Computed values

| Compound | Space group | Theory | Result | experiment |
|---|---|---|---|---|
| trimagnesium diantimonide | P-3m1, #164 | DFT-PBEsol | unit cell dimension a 4.554 Å; unit cell dimension c 7.189 Å; density 4.069 g cm⁻³; avg. NN distance r_NN 2.876 Å; smallest first-neighbour distance of magnesium 2.824 Å; maximum distance from Mg to its first-shell neighbors 3.247 Å | a = 4.57, c = 7.22 Å, density = 4.09 g/cm³ |
| hcp Ag | P63/mmc | DFT-PBEsol | min. optical phonon freq. at Γ (imag. as negative) 73.00 cm-1; 300 K lattice-scattering resistivity in the basal plane 2.055 micro-ohm cm; ρ_c (phonon-limited, 300 K) 1.915 micro-ohm cm; λ_ep 0.146; electronic mean free path ℓ at 300 K 43.65 nm | Ag (Fm-3m): resistivity = 1.6 μΩ cm (300 K), electron–phonon coupling constant = 0.11 (tunnelling); Ag (fcc, Fm-3m): resistivity = 1.6 μΩ cm (293 K) |